At the DFT-r2SCAN level, Sc₃Ir₇Si₄ (C2/m) shows a calculated energy gap of 0.00 eV. At the DFT-r2SCAN level, YAg₅Se₄ (Immm) shows a calculated energy gap of 0.10 eV. According to r2SCAN+rVV10, Na₃Pb₂NpSe₆ (C2/m) has a calculated energy gap of 0.00 eV. According to r2SCAN+D3(BJ), ordered MgSe₀.₂Te₀.₈ (I4̄m2) (on the lattice of Mg5STe4) has a calculated energy gap of 3.00 eV. According to DFT-r2SCAN, CaTiPt₂Zn (I4̄m2) has a calculated energy gap of 0.00 eV. According to DFT-r2SCAN, LuScNi₂Ga₄ (Amm2) has a calculated energy gap of 0.00 eV. At the DFT-r2SCAN level, La₁₂Al₇Si (I4/mcm) shows a calculated energy gap of 0.00 eV. According to DFT-HSE06, Er3NiGaS7 (P63) (remark: 4f levels left out) has a calculated energy gap of 2.78 eV. At the mBEEF level, Ta₃Os (Pm3̄n) shows a calculated energy gap of 0.00 eV. According to r2SCAN+U+rVV10, Cs₂CrBrCl₅ (Fmm2) has a calculated energy gap of 0.00 eV. At the DFT-HSE06 level, Cs2NaAu3F12 (R-3) shows a calculated energy gap of 4.74 eV. According to MS-B86bl, SrPuO₄ (R3̄m) (remark: doubtful) has a calculated energy gap of 0.00 eV. At the DFT (LDA) level, ordered Al₀.₂In₀.₂Ga₀.₆P (Cm) shows a calculated energy gap of 1.44 eV. According to DFT-r2SCAN, Zr₂PtPdAlGa (Amm2) has a calculated energy gap of 0.00 eV. According to PBE0+SOC, In₇P₆Sb (R3m) has a calculated energy gap of 0.38 eV. According to DFT-HSE06, La₂MgS₄ (Pnma) has a calculated energy gap of 3.71 eV.